Calculated properties

WSTe/WSSe bilayer; r2SCAN+rVV10; binding energy per unit area 18.25 meV/Å²; interlayer distance 3.796 Å; interface dipole Δ -0.056 eV